Calculated properties

## SrS₂ (strontium disulfide) [I4/mcm, #140], (101) surface, top layer a half-occupied layer of Sr, then S, from the bulk band edges
DFT (r2SCAN) results
surface ionization potential (IP): 3.61 eV

## SnPbTe₂ (100) [P4/mmm, #123], top layer a half-occupied layer of PbTe, then SnTe, from the bulk band edges
hybrid DFT (HSE06) results
surface ionization potential (IP): 3.91 eV

## CsMnI₃ (cesium manganese triiodide) [P6₃/mmc, #194], (10-11) surface, top layer a half-occupied layer of I, then CsI, from the bulk band edges
hybrid DFT (HSE06) results
surface ionization potential (IP): 6.36 eV

## RuGdSr₂O₆ (001) [P2₁/c, #14], top layer O, then 2 Sr, from the bulk band edges
hybrid DFT (HSE06) results
surface ionization potential (IP): 4.61 eV

## Cd₂HgTe₂Se (100) [Cmc2₁, #36], top layer Te, then Cd, from the bulk band edges
r²SCAN+rVV10 results
surface ionization potential (IP): 5.36 eV

## Sn₂TeSe₃ (20-1) [Pm, #6], top layer Se, then Sn and Te, from the bulk band edges
r²SCAN+rVV10 results
surface ionization potential (IP): 5.37 eV

## Mg2AsI6Br [C2/m], (001) surface
DFT (r2SCAN) results
surface ionization potential (IP): 6.61 eV

## Be₅Ge₂Si₃N₁₀ (001) [P2₁, #4]
DFT (r2SCAN) results
surface ionization potential (IP): 6.55 eV

## chalcopyrite copper iron disulfide (101), top layer S, then Fe, S and Fe, from the bulk band edges
hybrid DFT (HSE06) results
surface ionization potential (IP): 6.73 eV

## Cu₃TaPo₄ (100) [P-43m, #215]
DFT (r2SCAN) results
surface ionization potential (IP): 4.23 eV

## Ca3WO6 [P21/c], (10-1) surface, ending in O over O, O and Ca, from the bulk band edges
DFT (r2SCAN) results
surface ionization potential (IP): 6.52 eV

## In₄NP₃, (11-20) surface slab, about 10 Å thick, with As for the outermost P
DFT (r2SCAN) results
ionization potential (IP): 5.25 eV

## Ga₂SrAs₂ (001) [P2/m, #10], top layer SrGa, then As, from the bulk band edges
hybrid DFT (HSE06) results
surface ionization potential (IP): 3.44 eV

## Sn₃HfS₅Se₃ [Pm, #6], 2D form, 2 layers
HISS results
surface ionization potential (IP): 6.91 eV

## AlIn₇P₈ (110) [F-43m, #216], top layer In₃AlP₄, then P, from the bulk band edges
hybrid DFT (HSE06) results
surface ionization potential (IP): 5.69 eV

## CdHgTe₂ (01-18) [R3m, #160], top layer HgTe (out of CdHgTe2), then CdHgTe2, from the bulk band edges
r²SCAN+rVV10 results
surface ionization potential (IP): 5.32 eV